Computed values

1. Na$_2$AuSb in Cmcm, Na self-interstitial (Na$_{i}$), optimal growth conditions for forming the defect: r²SCAN+rVV10 with HSE06 band edges defect formation energy with E$_F$ halfway between the VBM and CBM 0.68 eV
2. Li$_2$In$_2$SiSe$_6$ in Cc, Li-on-In antisite defect (Li$_{In}$), 4a site (0.34, 0.07, 0.01), most favorable growth conditions for the defect: r²SCAN+rVV10 with HSE06 band edges (remark: further charges may be stable) defect formation energy with E$_F$ halfway between the VBM and CBM 1.19 eV
3. barium tetragermanate-type BaSi$_4$O$_9$ in P321, Cl atom occupying an O lattice site (Cl$_{O}$), 6g (0.11, 0.79, 0.33), in the defect's most favourable growth limit: r²SCAN with HSE06 band edges (remark: further charges may be stable) defect formation energy with E$_F$ halfway between the VBM and CBM 2.47 eV
4. ordered Mg$_{0.75}$Zn$_{0.25}$O in Cmmm, N atom occupying an O lattice site (N$_{O}$), 4h site at (0.25, 0, 0.5), under the most favorable growth conditions for the defect: r²SCAN with HSE06 band edges defect formation energy with E$_F$ halfway between the VBM and CBM 2.73 eV
5. β-yttrium(III) borohydride, Zr atom occupying an Y lattice site (Zr$_{Y}$), reservoirs: phases into which the host would decompose: r²SCAN with HSE06 band edges (remark: further charges may be stable) defect formation energy with E$_F$ halfway between the VBM and CBM 2.07 eV
6. β-magnesium molybdate in C2/m, Li atom occupying a Mg lattice site (Li$_{Mg}$), 4g (0, 0.18, 0), in the defect's most favourable growth limit: r²SCAN with HSE06 band edges defect formation energy with E$_F$ halfway between the VBM and CBM 0.63 eV
7. HgZn$_2$S$_3$ in Fdd2, Al atom occupying a Zn lattice site (Al$_{Zn}$), 8a site (0, 0, 1.0), most favorable growth conditions for the defect: r²SCAN with HSE06 band edges defect formation energy with E$_F$ halfway between the VBM and CBM -0.22 eV
8. lithium tetrafluoroaurate in C2/c, Cu at an interstitial site (Cu$_{i}$), optimal growth conditions for forming the defect: r²SCAN with HSE06 band edges defect formation energy with E$_F$ halfway between the VBM and CBM 1.91 eV
9. CaB$_4$S$_7$ in Pmn2$_1$, S vacancy (V$_{S}$), 4b site (0.12, 0.33, 0.47), under growth conditions most favorable to the defect: r²SCAN with HSE06 band edges (remark: further charges may be stable) defect formation energy with E$_F$ halfway between the VBM and CBM 2.43 eV
10. CuInSiS4 in I-4, Si vacancy, in the growth that favours it most: r²SCAN with HSE06 band edges (remark: further charges may be stable) defect formation energy with E$_F$ halfway between the VBM and CBM 1.75 eV
11. MgGeSb$_2$ in I$\bar{4}$2d, Eu atom occupying a Mg lattice site (Eu$_{Mg}$), optimal growth conditions for forming the defect: r²SCAN+rVV10 with HSE06 band edges defect formation energy with E$_F$ halfway between the VBM and CBM 1.84 eV
12. Ca$_5$Ga$_2$Sb$_6$ in Pbam, Ga vacancy (V$_{Ga}$), optimal growth conditions for forming the defect: r²SCAN+rVV10 with HSE06 band edges defect formation energy with E$_F$ halfway between the VBM and CBM 0.84 eV
13. Zn$_2$OS in I$\bar{4}$2d, O self-interstitial (O$_{i}$), optimal growth conditions for forming the defect: r²SCAN with HSE06 band edges defect formation energy with E$_F$ halfway between the VBM and CBM 1.93 eV
14. Sr$_2$P$_6$O$_{17}$ in P2$_1$, Cl atom occupying an O lattice site (Cl$_{O}$), 2a site (0.46, 0.52, 0.56), most favorable growth conditions for the defect: r²SCAN with HSE06 band edges defect formation energy with E$_F$ halfway between the VBM and CBM 1.63 eV
15. ordered Ga$_{0.25}$Al$_{0.75}$As in P$\bar{4}$3m, As vacancy (V$_{As}$), optimal growth conditions for forming the defect: r²SCAN with HSE06 band edges (remark: further charges may be stable) defect formation energy with E$_F$ halfway between the VBM and CBM 3.39 eV
16. Ba$_2$VN$_3$ in Cmce, C atom occupying a N lattice site (C$_{N}$), site 8e, (x, y, z) = (0.25, 0.28, 0.25), μ limit with the lowest defect E$_{form}$: r²SCAN with HSE06 band edges (remark: further charges may be stable) defect formation energy with E$_F$ halfway between the VBM and CBM 1.31 eV
17. Bi2Ti4O11 in C2/c, interstitial H, in the growth that favours it most: r²SCAN with HSE06 band edges defect formation energy with E$_F$ halfway between the VBM and CBM 0.11 eV
18. fergusonite lanthanum niobate, Mg atom occupying a La lattice site (Mg$_{La}$), optimal growth conditions for forming the defect: r²SCAN with HSE06 band edges defect formation energy with E$_F$ halfway between the VBM and CBM 1.23 eV
19. Zn$_2$GeSiN$_4$ in P2$_1$, P atom occupying a Si lattice site (P$_{Si}$), reservoirs: phases into which the host would decompose: r²SCAN with HSE06 band edges defect formation energy with E$_F$ halfway between the VBM and CBM -0.09 eV
20. chalcopyrite BeGeN$_2$, Ge-on-N antisite defect (Ge$_{N}$), reservoirs: phases into which the host would decompose: r²SCAN with HSE06 band edges defect formation energy with E$_F$ halfway between the VBM and CBM 6.73 eV
21. ordered W$_{0.5}$Mo$_{0.5}$S$_2$ in Amm2, S vacancy (V$_{S}$), 4d site at (0, 0.12, 0.33), at the chemical potential limit giving the lowest defect formation energy: r²SCAN+rVV10 with HSE06 band edges defect formation energy with E$_F$ halfway between the VBM and CBM 1.76 eV
22. ScVTe2O8 in P21/c, Sb on Te's site, site 4e at 0.21 0.66 0.07, in the growth that favours it most: r²SCAN+rVV10 with HSE06 band edges defect formation energy with E$_F$ halfway between the VBM and CBM 0.89 eV
23. strontium trisulfide in Aea2, F atom occupying a S lattice site (F$_{S}$), 8b site (0.14, 0.17, 0.64), under growth conditions most favorable to the defect: r²SCAN+rVV10 with HSE06 band edges (remark: further charges may be stable) defect formation energy with E$_F$ halfway between the VBM and CBM 0.26 eV
24. CuZn$_2$AlSe$_4$ in I$\bar{4}$2m, Al-on-Zn antisite defect (Al$_{Zn}$), optimal growth conditions for forming the defect: r²SCAN with HSE06 band edges defect formation energy with E$_F$ halfway between the VBM and CBM 0.46 eV
25. platinum diarsenide in Pa$\bar{3}$, Si atom occupying an As lattice site (Si$_{As}$), optimal growth conditions for forming the defect: r²SCAN with HSE06 band edges defect formation energy with E$_F$ halfway between the VBM and CBM 0.20 eV
26. CaZn$_3$O$_4$ in Cm, O vacancy (V$_{O}$), 2a site (0.31, 0, 0.29), most favorable growth conditions for the defect: r²SCAN with HSE06 band edges (remark: further charges may be stable) defect formation energy with E$_F$ halfway between the VBM and CBM -0.91 eV
27. indium disilicate in C2/m, Sn atom occupying an In lattice site (Sn$_{In}$), optimal growth conditions for forming the defect: r²SCAN with HSE06 band edges (remark: further charges may be stable) defect formation energy with E$_F$ halfway between the VBM and CBM -0.58 eV
28. InAl2P3 in Cc, interstitial Al, in the growth that favours it most: r²SCAN with HSE06 band edges (remark: further charges may be stable) defect formation energy with E$_F$ halfway between the VBM and CBM 3.45 eV
29. Bi$_6$ZnO$_7$(PO$_4$)$_2$ in C2, Zn-on-Bi antisite defect (Zn$_{Bi}$), 4c site (0.03, 0.54, 0.74), most favorable growth conditions for this defect: r²SCAN with HSE06 band edges defect formation energy with E$_F$ halfway between the VBM and CBM 1.25 eV
30. AgAlSeS in Cc, Ag vacancy, in the growth that favours it most: r²SCAN with HSE06 band edges (remark: further charges may be stable) defect formation energy with E$_F$ halfway between the VBM and CBM 0.01 eV
31. Sr$_3$Al$_2$As$_4$ in C2/c, Al vacancy (V$_{Al}$), optimal growth conditions for forming the defect: r²SCAN+rVV10 with HSE06 band edges (remark: further charges may be stable) defect formation energy with E$_F$ halfway between the VBM and CBM 1.50 eV
32. Be$_2$GeSiAs$_4$ in I$\bar{4}$, Li atom occupying a Be lattice site (Li$_{Be}$), 2c site (0, 0.5, 0.25), most favorable growth conditions for this defect: r²SCAN with HSE06 band edges defect formation energy with E$_F$ halfway between the VBM and CBM 0.72 eV